First-principles data

Formula & Symmetry & Theory & Result \\
\hline
Heusler LiAg2Sn & Fm-3m & PBE & total magnetic moment 0.00 μB/formula unit \\
trigonal PdPtSn$_{2}$ & P$\bar{3}$m1, trigonal & r²SCAN & total magnetic moment per formula unit 0.00 μB \\